{"formula": "RbPt₂S₃", "sg": "R-3m", "case": "Cl_S center", "xc": "r²SCAN with HSE06 band edges", "spectral width of the emission at room temperature (h⁺ capture, initial q = 0) [eV]": 0.39}
{"formula": "InTe₅", "sg": "Cm", "case": "(10-1) surface, outermost layer a half-occupied layer of Te, subsurface InTe", "xc": "r²SCAN+rVV10", "WF [eV]": 4.91}
{"formula": "sodium hydrogen phosphoramidate", "sg": "P6₃", "case": "holes", "xc": "HSE06 with spin–orbit coupling", "remark": "The holes are so heavy that they may hop rather than move in bands, which the calculation assumes", "maximum power factor divided by relaxation time at room temperature [×10¹⁰ W/(m K² s)]": 6.1, "maximum power factor divided by relaxation time at 600 K [×10¹⁰ W/(m K² s)]": 5.1, "maximum power factor divided by relaxation time at 900 K [×10¹⁰ W/(m K² s)]": 3.8}
{"formula": "SrRhPd₂Ga₄", "sg": "R-3m", "xc": "r2SCAN", "bandwidth of hyperbolic dispersion [eV]": 0.00, "average interband ε₂ between 800 and 2500 nm": 26}
{"formula": "HfNbGa₆", "sg": "P4/mmm", "xc": "r2SCAN", "Ga–Ga nearest-neighbor distance [Å]": 2.70, "shortest Hf–Ga bond length [Å]": 2.70, "shortest Nb–Ga bond length [Å]": 2.70}
{"formula": "K3CdNp2O9", "sg": "P3m1", "xc": "r²SCAN+U", "energy above the convex hull [meV/atom]": 60, "calculated density [g/cm3]": 6.13}
{"formula": "TiW2Se2S4", "sg": "P3m1", "xc": "r²SCAN+rVV10", "principal EFG component Vzz at the Ti site [×10²¹ V/m²]": -5.42, "quadrupole asymmetry parameter for titanium": 0.00, "magnitude of the Ti quadrupole coupling constant [MHz]": 32.4, "highest-frequency Ti NQR line [MHz]": 6.94}
{"formula": "CuGaTeSe", "sg": "Cc", "xc": "r²SCAN+rVV10 and r²SCAN", "elastic constant C44 [GPa]": 41.1, "elastic constant C55 [GPa]": 41.3, "elastic constant C66 [GPa]": 19.1, "elastic constant C15 [GPa]": -0.5, "elastic constant C25 [GPa]": 0.8, "elastic constant C35 [GPa]": -0.3}
{"formula": "amorphous Ni50Ta50", "xc": "r2SCAN", "remark": "a learned potential made the glass; some cells are partly ordered", "ρKG(300 K) [μΩ-cm]": 161}
{"formula": "K₂CoS₂", "sg": "Ibam", "xc": "r²SCAN+rVV10", "linear pressure coefficient of Eg [meV/GPa]": -20.8, "calculated ∂Eg/∂(ln V) [eV]": 0.66, "calculated volume deformation potential of the minimum direct band gap [eV]": 0.66, "fractional change in magnetic moment per fractional change in volume": 0.21, "bulk modulus (K) [GPa]": 31.6}
{"formula": "MnRhGa₂", "sg": "P4/mmm", "xc": "r2SCAN", "site-resolved magnetic moment (Mn) [μB]": 3.21, "site-resolved magnetic moment (Rh) [μB]": -0.22, "site-resolved magnetic moment (Ga) [μB]": -0.07}
{"formula": "Cu₄P₃S₄", "sg": "P-1", "case": "-2.4% (001) biaxial strain", "xc": "MACE-MPA-0 (machine-learned potential)", "strain-induced change in total energy [meV/atom]": 4.225, "⟨σ∥⟩ (tension positive) [GPa]": -1.540}
{"formula": "CaCuAuGa₂", "sg": "I-4m2", "xc": "r2SCAN", "bandwidth of hyperbolic dispersion [eV]": 0.00, "average interband ε₂ between 800 and 2500 nm": 25}
{"formula": "Bi₂Sb₃P₃", "sg": "C2/m", "xc": "r²SCAN+rVV10", "calculated density [g/cm3]": 6.29, "ΔE vs. competing phases [meV/atom]": 82, "cohesion energy [eV/atom]": 2.94, "electronic DOS g(EF) [per eV per atom]": 0.02}
{"formula": "YZrB₄", "sg": "Immm", "xc": "r2SCAN", "principal EFG component Vzz at the Y site [×10²¹ V/m²]": -2.18, "quadrupole asymmetry parameter for yttrium": 0.39, "principal EFG component Vzz at the Zr site [×10²¹ V/m²]": 3.74, "quadrupole asymmetry parameter for zirconium": 0.88, "magnitude of the Zr quadrupole coupling constant [MHz]": 15.9, "highest-frequency Zr NQR line [MHz]": 4.29}
{"formula": "HgCdS₂", "sg": "R3m", "xc": "r²SCAN+rVV10", "electron DOS mass mde [m_0]": 0.070, "effective density of states in the conduction band at room temperature [cm^-3]": 4.6e+17, "energy of the next conduction band above the lowest one [eV]": 2.10, "mh [m_0]": 0.76, "m*_DOS,h [m_0]": 1.6, "effective density of states at the valence band edge at room temperature [cm^-3]": 5e+19}
{"formula": "MoMnIrSi", "sg": "F-43m", "case": "(110) surface, film thickness 8.4 Å", "xc": "vdW-DF", "remark": "doubtful", "density of electronic states g(E) within roughly 0.2 eV on either side of the Fermi level [states/eV per atom]": 0.695, "degree of spin polarisation around EF [%]": 12.66, "maximum local spin moment [μB]": 3.330}
{"formula": "Pd₅PbSb", "sg": "P4/mmm", "xc": "r2SCAN", "absorptive part of the interband relative permittivity at 3 eV": 10, "absorptive part of the interband relative permittivity at 5 eV": 6.3}
{"formula": "1T-vanadium(IV) selenide", "sg": "P-3m1", "case": "+0.8% (0001) biaxial strain", "xc": "HSE06+D3(BJ)", "density of electronic states g(E) within roughly 0.2 eV on either side of the Fermi level [states/eV per atom]": 0.192, "degree of spin polarisation around EF [%]": 82.33, "maximum local spin moment [μB]": 1.292, "strain-induced change in total energy [meV/atom]": 1.111, "⟨σ∥⟩ (tension positive) [GPa]": 1.137}
{"formula": "amorphous Al62Si28Zr10 oxide", "xc": "r²SCAN+rVV10", "remark": "a learned potential made the glass", "amorphous limit of thermal conductivity (Cahill–Pohl) at room temperature [W m⁻¹ K⁻¹]": 1.2, "Cahill-Pohl minimum thermal conductivity at high temperature [W m⁻¹ K⁻¹]": 1.5, "longitudinal sound velocity [km/s]": 6.73, "transverse elastic wave velocity [km/s]": 3.75}
{"formula": "CrAl", "sg": "Fd-3m", "xc": "HSE06", "remark": "HSE06's gap comes out well under the semilocal one, so its electrons may have settled in another state", "calculated electronic band gap [eV]": 0.18}
{"formula": "Sr₃Ni₄In₄", "sg": "I-43m", "xc": "r2SCAN", "principal EFG component Vzz at the Sr site [×10²¹ V/m²]": -9.96, "quadrupole asymmetry parameter for strontium": 0.00, "magnitude of the Sr quadrupole coupling constant [MHz]": 73.4, "highest-frequency Sr NQR line [MHz]": 12.2, "principal EFG component Vzz at the Ni site [×10²¹ V/m²]": -0.42, "quadrupole asymmetry parameter for nickel": 0.00}
{"formula": "Eu₂Mg₁₇", "sg": "P6₃/mmc", "xc": "r2SCAN", "5d-projected electron count per Eu site in the occupied bands": 2.4, "occupied Eu 5d band centre relative to EF [eV]": -1.32, "4f-projected electron count per Eu site in the occupied bands": 6.9, "occupied Eu 4f band centre relative to EF [eV]": -0.34}
{"formula": "IrAs₁.₅P₁.₅", "sg": "Im-3", "case": "randomly mixed alloy", "xc": "r2SCAN", "ΔH_mix [meV/atom]": 32.2, "regular-solution interaction parameter [eV per shared site]": 0.171, "calculated density [g/cm3]": 8.21, "(V − V_Vegard)/V_Vegard [%]": 0.1}
{"formula": "In₃Ni/a-Al₂O₃", "xc": "r2SCAN", "remark": "a learned potential made the glass", "vacuum work function of the electrode cleaved from the insulator [eV]": 4.076, "work per unit area to separate the interface without relaxation [J/m^2]": 0.422}
{"formula": "Ba₂SrIn₂Sb₄", "sg": "C2/m", "xc": "r²SCAN+rVV10", "resistivity × MFP, worst axis [×10⁻¹⁶ Ω m²]": 383}
{"formula": "Cs4U3Mo3O20", "sg": "P1", "xc": "r2SCAN", "energy above the convex hull [meV/atom]": 0.0, "cohesion energy [eV/atom]": 5.79, "calculated density [g/cm3]": 5.34, "formation energy E_f calculated with spin–orbit coupling (SOC) [eV/atom]": -2.713}
{"formula": "tricalcium tellurate", "sg": "R3", "xc": "r2SCAN", "energy above the convex hull [meV/atom]": 32, "cohesion energy [eV/atom]": 5.14, "calculated density [g/cm3]": 4.27, "formation energy E_f calculated with spin–orbit coupling (SOC) [eV/atom]": -2.581}
{"formula": "Fm-3m SrCl2(111) on P63/mmc MoTe2(0001)", "xc": "r²SCAN+rVV10", "work of separation [J/m^2]": 0.189, "shortest interatomic distance across the interface [Å]": 3.63, "interfacial dipole energy [eV]": 0.0811}
{"formula": "BaSrAgZn", "sg": "Amm2", "xc": "r2SCAN", "N(EF) [per eV per atom]": 0.79}
{"formula": "Cu2PtSn", "sg": "Pmmn", "xc": "r2SCAN", "ε′(633 nm)": -5.4, "ε″(633 nm)": 12}
{"formula": "SrGaAl", "sg": "P-6m2", "xc": "r2SCAN", "mean atomic volume [Å³/atom]": 26.8}